We ran DFT (PBEsol) on As4 Si1 Sn1 Zn2 (I-42m) (-1.6% equibiaxial strain in (001)) and found that its softest optical mode frequency at q = 0 (negative if unstable) is 61.99 cm^-1.